Computed values

r2SCAN+U predicts that Na2MgNiF6 [P21/c] has an energy above hull of 3 meV/atom and a density of 3.60 g/cm³.